First-principles data

formula	symmetry	theory	remark	result
V3RuCo2Si3	Imm2	CHGNet 0.3.0 (machine-learned potential)	-	volume of the unit cell (18 atoms) 265.1 Å³; volume per atom 14.73 Å³
arsenopyrite-type AsFeTe	-	PET-OMat-S (machine-learned potential)	-	volume of the unit cell 217.7 Å³; number of atoms in the cell 12
tetragonal Li₂NbO₇SrTa	I4mm	SevenNet-l3i5 (machine-learned potential)	-	volume of the unit cell (24 atoms) 296.2 Å³
Sc2Rh3Sn	P-3m1	r²SCAN+rVV10	-	volume of the unit cell (Z = 1) 97.62 Å³
orthorhombic AsBMnO	Pmc2₁	GGA-PBEsol	-	volume of the unit cell 106.0 Å³; number of formula units Z 2
tetragonal IrRu	P4/mmm	GGA-PBEsol	-	volume of the unit cell 27.38 Å³; number of atoms in the cell 2; volume per atom 13.69 Å³
monoclinic Cu₂GePd₆	C2/m	PET-OMat-S (machine-learned potential)	-	volume of the unit cell 262.1 Å³; number of atoms in the cell 18
monoclinic AlGaS₂Se	Cm	GGA-PBEsol	-	volume of the unit cell (10 atoms) 224.5 Å³; volume per atom 22.45 Å³
cubic Co₂Ta	Fd3̄m	OFR2	-	volume of the unit cell (24 atoms) 292.7 Å³; volume per atom 12.19 Å³
CsYbBr3	Pm-3m	r²SCAN	doubtful: two programs disagree under PBEsol	volume of the unit cell 179.8 Å³; number of formula units Z 1
tetragonal AcCd₂Pd₂	I4/mmm	r²SCAN	-	volume of the unit cell 229.3 Å³; number of formula units Z 2
Ge3Sn	P-6m2	GGA-PBEsol	-	volume of the unit cell 205.5 Å³; number of formula units Z 2
triclinic O₁₂Sc₄Sn₃	P1̄	r²SCAN+rVV10	-	volume of the unit cell (19 atoms) 218.9 Å³
hexagonal InSc₂Se	P6₃/mmc	r²SCAN	-	volume of the unit cell 180.2 Å³; number of formula units Z 2
Ag6BiSbO8	P2	GGA-PBEsol	-	volume of the unit cell 224.9 Å³; number of atoms in the cell 16
tetragonal CSn₂	I4̄m2	MS-B86bl	-	volume of the unit cell (Z = 4) 264.1 Å³
rhombohedral Br₃OP	R3m	r²SCAN+rVV10	-	volume of the unit cell (hexagonal axes, Z = 3) 454.5 Å³
tetragonal CdMgP₄Si₂	I4̄	r²SCAN+rVV10	-	volume of the unit cell 333.5 Å³; number of atoms in the cell 16
LiGdTe2	R-3m	r²SCAN	-	volume of the unit cell (hexagonal axes, 12 atoms) 353.9 Å³; volume per atom 29.49 Å³
orthorhombic Mo₃Nb	Immm	HSE	-	volume of the unit cell 254.7 Å³; number of formula units Z 4; volume per atom 15.92 Å³
Ba4SbP	P4/mmm	r²SCAN+SOC	-	volume of the unit cell 251.7 Å³; number of formula units Z 1
Sr3CaH6F2	Pm	r²SCAN	-	volume of the unit cell (12 atoms) 172.0 Å³; volume per atom 14.33 Å³
rhombohedral Ba₃O₆RbTa	R3̄c	r²SCAN0	-	volume of the unit cell (hexagonal axes) 1167 Å³; number of formula units Z 6
antifluorite Na₂Se	-	DFT-LDA	-	volume of the unit cell 294.3 Å³; number of atoms in the cell 12